{"formula": "Mg₃Hg₂ZnSe₆", "sg": "P3m1", "xc": "GGA-PBEsol", "bulk modulus K [GPa]": 51}
{"formula": "SmCo₄B", "sg": "P6/mmm", "xc": "r²SCAN", "bulk modulus K [GPa]": 162}
{"formula": "SrCaPb", "sg": "Pnma", "xc": "r²SCAN", "bulk modulus K [GPa]": 30}
{"formula": "AgBi₂SbS₅", "sg": "Cmc2₁", "xc": "r2SCAN+rVV10", "bulk modulus K [GPa]": 39}